Computed values

CrAs [Pnma]
functional: BEEF-vdW
μ_spin(Cr): 2.58 μ_B
μ_spin(As): 0.09 μ_B
experiment: ordered moment 1.7 μB (MnP type, for Cr, double-helical magnetic order)